With r2SCAN+rVV10, we obtain for Ba3S7Sb2 (space group No. 15) (absolute temperature 300 K) a third- to second-order force ratio F_3/F_2 in percent at classical thermal displacements of 21, a percentage of the inverse lifetime of heat-carrying phonons due to four-phonon collisions of 5 and a 100 × κ_C/(κ_P + κ_C) of 17. With DFT (r2SCAN), we obtain for ClHg2O (space group No. 15) (absolute temperature 300 K) a third- to second-order force ratio F_3/F_2 in percent at classical thermal displacements of 22, a percentage of the inverse lifetime of heat-carrying phonons due to four-phonon collisions of 19 and a 100 × κ_C/(κ_P + κ_C) of 17. With r2SCAN+rVV10, we obtain for Mg2TeS (space group R3m) (at 300 K) a third- to second-order force ratio F_3/F_2 in percent at classical thermal displacements of 21, a percentage of the inverse lifetime of heat-carrying phonons due to four-phonon collisions of 14 and a 100 × κ_C/(κ_P + κ_C) of 1. Calculations on Tl2Ag2US4 (space group C2/m) (at 300 K) with DFT (r2SCAN) yield a third- to second-order force ratio F_3/F_2 in percent at classical thermal displacements of 24, a percentage of the inverse lifetime of heat-carrying phonons due to four-phonon collisions of 24 and a 100 × κ_C/(κ_P + κ_C) of 30.